Computed values

Q: What does rev-vdW-DF2 give for AgBiTe2 in R-3m, #166?
A: The electronic DOS in a window of about ±0.2 eV centered on the Fermi energy is 0.144 states/eV per atom.

Task: estimate the r²SCAN+rVV10 result for (PH4)(HS) in P4/nmm.
Answer: calculated density 1.48 g/cm^3, energy above the convex hull of competing phases 71 meV atom⁻¹ and cohesive energy of the solid 2.63 eV atom⁻¹

Task: estimate the PET-MAD-S 1.6+D3(BJ) (machine-learned potential) result for Mg3STe2 in I-4m2, #119.
Answer: elastic constant C44 22.08 GPa, Poisson's ratio (Voigt–Reuss–Hill average) 0.332, v_L (polycrystal) 4.325 km s⁻¹, S-wave velocity of the polycrystalline material 2.170 km s⁻¹ and elastic Debye temperature θ_D 235.7 K

Q: What does r²SCAN linear response give for F5Pd2Rb in Imma, #74?
A: The spin-wave bandwidth (linear response) is 35 meV and the Weiss temperature from linear-response exchange parameters is -63 K.